We ran r²SCAN shifted to the HSE06 gap on orthorhombic AgO<sub>4</sub>Se (space group Pnma, #62) and found that its refractive index at long wavelengths is 2.33, its electronic permittivity is 5.44, its refractive index at 589 nm is 3.45, its birefringence at long wavelengths is 0.260, its birefringence at 589 nm is 0.916 and its onset of direct absorption at 1 per μm is 2.14 eV.
When cubic Be<sub>3</sub>BrLi<sub>4</sub>O<sub>12</sub>P<sub>3</sub> (space group P-43n, #218) is calculated with r²SCAN shifted to the HSE06 gap, the refractive index at long wavelengths is 1.58, the electronic permittivity is 2.49, the refractive index at 589 nm is 1.59, the Abbe number is 75, the onset of direct absorption at 1 per μm is 7.52 eV and the theoretical onset above band gap is 0.02 eV.
When orthorhombic O<sub>4</sub>Rh<sub>2</sub>Sr (space group Pmmn, #59) is calculated with r²SCAN shifted to the HSE06 gap, the refractive index at long wavelengths is 2.29, the electronic permittivity is 5.24, the refractive index at 589 nm is 2.39, the birefringence at long wavelengths is 0.231, the birefringence at 589 nm is 0.280 and the Abbe number is 15.
When K3H2Br (space group P-3m1) is calculated with r²SCAN+rVV10 shifted to the HSE06 gap, the refractive index at long wavelengths is 1.60, the electronic permittivity is 2.57, the refractive index at 589 nm is 1.64, the birefringence at long wavelengths is 0.010, the birefringence at 589 nm is 0.011 and the Abbe number is 24.
We ran r²SCAN shifted to the HSE06 gap on Cm(OH)2Br (space group P21/m) and found that its refractive index at long wavelengths is 1.93, its electronic permittivity is 3.71, its refractive index at 589 nm is 1.96, its birefringence at long wavelengths is 0.056, its birefringence at 589 nm is 0.058 and its Abbe number is 43.
When Tl3PaGe2Te6 (space group C2/m) is calculated with r²SCAN+rVV10 shifted to the HSE06 gap, the refractive index at long wavelengths is 3.76, the electronic permittivity is 14.1, the refractive index at 589 nm is 5.25, the birefringence at long wavelengths is 0.114, the birefringence at 589 nm is 0.745 and the onset of direct absorption at 1 per μm is 1.81 eV.
When orthorhombic AsPSr<sub>2</sub>Zn (space group Cmc2<sub>1</sub>, #36) is calculated with r²SCAN+rVV10 shifted to the HSE06 gap, the refractive index at long wavelengths is 2.91, the electronic permittivity is 8.49, the refractive index at 589 nm is 3.39, the birefringence at long wavelengths is 0.010, the birefringence at 589 nm is 0.085 and the onset of direct absorption at 1 per μm is 1.67 eV.
When monoclinic BaCsO<sub>3</sub>Rh (space group C2/m, #12) is calculated with r²SCAN shifted to the HSE06 gap, the refractive index at long wavelengths is 2.17, the electronic permittivity is 4.69, the refractive index at 589 nm is 2.33, the birefringence at long wavelengths is 0.359, the birefringence at 589 nm is 0.470 and the onset of direct absorption at 1 per μm is 2.68 eV.
When monoclinic Dy<sub>2</sub>K<sub>3</sub>NdSe<sub>6</sub> (space group C2/m, #12) is calculated with r²SCAN+rVV10 shifted to the HSE06 gap, the refractive index at long wavelengths is 2.29, the electronic permittivity is 5.22, the refractive index at 589 nm is 2.43, the birefringence at long wavelengths is 0.132, the birefringence at 589 nm is 0.182 and the Abbe number is 11.
When Ba3InBi3 (space group P63/m) is calculated with r²SCAN+rVV10 shifted to the HSE06 gap, the refractive index at long wavelengths is 3.13, the electronic permittivity is 9.77, the refractive index at 589 nm is 3.51, the birefringence at long wavelengths is 0.576, the birefringence at 589 nm is 1.033 and the onset of direct absorption at 1 per μm is 1.37 eV.
When triclinic FeMn<sub>5</sub>O<sub>24</sub>P<sub>6</sub> (space group P1, #1) is calculated with r²SCAN+U shifted to the HSE06 gap, the refractive index at long wavelengths is 1.97, the electronic permittivity is 3.87, the refractive index at 589 nm is 2.23, the birefringence at long wavelengths is 0.074, the birefringence at 589 nm is 0.205 and the onset of direct absorption at 1 per μm is 2.14 eV.
When orthorhombic Cs<sub>2</sub>PdSe<sub>2</sub> (space group Immm, #71) is calculated with r²SCAN+rVV10 shifted to the HSE06 gap, the refractive index at long wavelengths is 2.40, the electronic permittivity is 5.75, the refractive index at 589 nm is 2.67, the birefringence at long wavelengths is 0.635, the birefringence at 589 nm is 0.995 and the onset of direct absorption at 1 per μm is 2.57 eV.
We ran r²SCAN+rVV10 shifted to the HSE06 gap on monoclinic C<sub>5</sub>H<sub>12</sub>GaN (space group P2<sub>1</sub>/c, #14) and found that its refractive index at long wavelengths is 1.63, its electronic permittivity is 2.67, its refractive index at 589 nm is 1.65, its birefringence at long wavelengths is 0.016, its birefringence at 589 nm is 0.018 and its Abbe number is 50.
When alpha-Al<sub>2</sub>Ca<sub>3</sub>N<sub>4</sub> is calculated with r²SCAN shifted to the HSE06 gap, the refractive index at long wavelengths is 2.20, the electronic permittivity is 4.84, the refractive index at 589 nm is 2.29, the birefringence at long wavelengths is 0.040, the birefringence at 589 nm is 0.053 and the Abbe number is 17.
We ran r²SCAN shifted to the HSE06 gap on monoclinic BiF<sub>6</sub>K<sub>2</sub>Na (space group P2<sub>1</sub>/c, #14) and found that its refractive index at long wavelengths is 1.52, its electronic permittivity is 2.32, its refractive index at 589 nm is 1.54, its birefringence at long wavelengths is 0.005, its birefringence at 589 nm is 0.006 and its Abbe number is 45.
When orthorhombic HgK<sub>3</sub>N<sub>5</sub>O<sub>11</sub> (space group Pnma, #62) is calculated with r²SCAN shifted to the HSE06 gap, the refractive index at long wavelengths is 1.68, the electronic permittivity is 2.82, the refractive index at 589 nm is 1.72, the birefringence at long wavelengths is 0.073, the birefringence at 589 nm is 0.076 and the Abbe number is 23.
When rhombohedral Cr<sub>3</sub>Cs<sub>2</sub>F<sub>12</sub>Li (space group R-3m, #166) is calculated with r²SCAN+U shifted to the HSE06 gap, the refractive index at long wavelengths is 1.52, the electronic permittivity is 2.32, the refractive index at 589 nm is 1.54, the birefringence at long wavelengths is 0.040, the birefringence at 589 nm is 0.042 and the Abbe number is 64.
When C8H8ClNO2 (space group P21) is calculated with r²SCAN+rVV10 shifted to the HSE06 gap, the refractive index at long wavelengths is 1.79, the electronic permittivity is 3.22, the refractive index at 589 nm is 1.86, the birefringence at long wavelengths is 0.372, the birefringence at 589 nm is 0.427 and the Abbe number is 15.
When orthorhombic AsCs<sub>5</sub>F<sub>2</sub>Se<sub>4</sub> (space group Amm2, #38) is calculated with r²SCAN+rVV10 shifted to the HSE06 gap, the refractive index at long wavelengths is 1.86, the electronic permittivity is 3.45, the refractive index at 589 nm is 1.94, the birefringence at long wavelengths is 0.022, the birefringence at 589 nm is 0.025 and the onset of direct absorption at 1 per μm is 2.72 eV.
We ran r²SCAN+rVV10 shifted to the HSE06 gap on monoclinic CdNpRbTe<sub>3</sub> (space group P2<sub>1</sub>/m, #11) and found that its refractive index at long wavelengths is 2.55, its electronic permittivity is 6.51, its refractive index at 589 nm is 3.13, its birefringence at long wavelengths is 0.296, its birefringence at 589 nm is 0.789 and its onset of direct absorption at 1 per μm is 1.67 eV.
We ran r²SCAN shifted to the HSE06 gap on Nd3RuO7 (space group Amm2) and found that its refractive index at long wavelengths is 2.27, its electronic permittivity is 5.17, its refractive index at 589 nm is 2.42, its birefringence at long wavelengths is 0.037, its birefringence at 589 nm is 0.042 and its onset of direct absorption at 1 per μm is 2.68 eV.
When rhombohedral B<sub>2</sub>Br<sub>8</sub>NaTl (space group R-3, #148) is calculated with r²SCAN+rVV10 shifted to the HSE06 gap, the refractive index at long wavelengths is 1.91, the electronic permittivity is 3.66, the refractive index at 589 nm is 1.96, the birefringence at long wavelengths is 0.013, the birefringence at 589 nm is 0.016 and the Abbe number is 31.
When monoclinic BaK<sub>2</sub>S<sub>4</sub>Th (space group P2/m, #10) is calculated with r²SCAN+rVV10 shifted to the HSE06 gap, the refractive index at long wavelengths is 2.10, the electronic permittivity is 4.40, the refractive index at 589 nm is 2.19, the birefringence at long wavelengths is 0.121, the birefringence at 589 nm is 0.147 and the Abbe number is 15.
We ran r²SCAN+rVV10 shifted to the HSE06 gap on monoclinic Ga<sub>2</sub>I<sub>8</sub>Sr (space group C2/m, #12) and found that its refractive index at long wavelengths is 1.96, its electronic permittivity is 3.85, its refractive index at 589 nm is 2.04, its birefringence at long wavelengths is 0.050, its birefringence at 589 nm is 0.055 and its Abbe number is 16.
When monoclinic ordered Cs<sub>0.5</sub>Rb<sub>0.5</sub>RuO<sub>4</sub> (space group C2/m, #12) is calculated with r²SCAN shifted to the HSE06 gap, the refractive index at long wavelengths is 2.06, the electronic permittivity is 4.26, the refractive index at 589 nm is 1.68, the birefringence at long wavelengths is 0.146, the birefringence at 589 nm is 0.319 and the onset of direct absorption at 1 per μm is 1.57 eV.
We ran r²SCAN+rVV10 shifted to the HSE06 gap on monoclinic Br<sub>7</sub>In<sub>4</sub> (space group C2/c, #15) and found that its refractive index at long wavelengths is 2.11, its electronic permittivity is 4.44, its refractive index at 589 nm is 2.22, its birefringence at long wavelengths is 0.060, its birefringence at 589 nm is 0.096 and its Abbe number is 12.
We ran r²SCAN+rVV10 shifted to the HSE06 gap on Fr2PdCl5 (space group P4/mmm) and found that its refractive index at long wavelengths is 2.88, its electronic permittivity is 8.28, its birefringence at long wavelengths is 2.367, its birefringence at 589 nm is 1.393, its onset of direct absorption at 1 per μm is 1.60 eV and its theoretical onset above band gap is 0.02 eV.
We ran r²SCAN shifted to the HSE06 gap on hexagonal Al<sub>11</sub>LaO<sub>19</sub>Zn (space group P6<sub>3</sub>mc, #186) and found that its refractive index at long wavelengths is 1.73, its electronic permittivity is 3.00, its refractive index at 589 nm is 1.74, its birefringence at long wavelengths is 0.004, its birefringence at 589 nm is 0.005 and its Abbe number is 80.
When rhombohedral FrIO<sub>6</sub>Sr<sub>2</sub> (space group R3, #146) is calculated with r²SCAN shifted to the HSE06 gap, the refractive index at long wavelengths is 1.77, the electronic permittivity is 3.15, the refractive index at 589 nm is 1.80, the birefringence at long wavelengths is 0.008, the birefringence at 589 nm is 0.009 and the Abbe number is 43.
We ran r²SCAN+rVV10 shifted to the HSE06 gap on monoclinic HoRb<sub>3</sub>Sb<sub>2</sub>Te<sub>6</sub> (space group C2/m, #12) and found that its refractive index at long wavelengths is 3.15, its electronic permittivity is 9.93, its refractive index at 589 nm is 5.28, its birefringence at long wavelengths is 0.461, its birefringence at 589 nm is 2.681 and its onset of direct absorption at 1 per μm is 2.04 eV.
When trigonal nickel metavanadate (space group P-31m, #162) is calculated with r²SCAN+U shifted to the HSE06 gap, the refractive index at long wavelengths is 2.87, the electronic permittivity is 8.23, the refractive index at 589 nm is 3.29, the birefringence at long wavelengths is 0.303, the birefringence at 589 nm is 0.430 and the onset of direct absorption at 1 per μm is 2.63 eV.
When SrGaPO (space group P63mc) is calculated with r²SCAN shifted to the HSE06 gap, the refractive index at long wavelengths is 2.46, the electronic permittivity is 6.08, the refractive index at 589 nm is 2.66, the birefringence at long wavelengths is 0.399, the birefringence at 589 nm is 0.554 and the Abbe number is 9.0.